First-principles data

Crystal	Space group	Theory	Closest Cr–O contact distance [Å]	Closest Pu–O contact distance [Å]	Closest Ba–O contact distance [Å]
Ba3Cr2PuO9	P-3m1, No. 164	r2SCAN+U	1.98	2.08	2.78